Calculated properties

When Zn3SeTe2 (space group #44) is calculated with PBEsol, the cell volume is 312.4 Å³, the number of formula units Z is 2 and the volume per atom is 26.03 Å³. When AgTlSe (space group #62) is calculated with r2SCAN, the cell volume is 297.2 Å³ and the number of formula units Z is 4. We ran r2SCAN+U on CrTiSbO6 (space group P42nm) and found that its conventional cell volume (18 atoms) is 192.8 Å³. We ran r2SCAN on Co4MnLa (space group #65) and found that its conventional cell volume is 185.6 Å³, its number of atoms in the cell is 12 and its volume per atom is 15.47 Å³.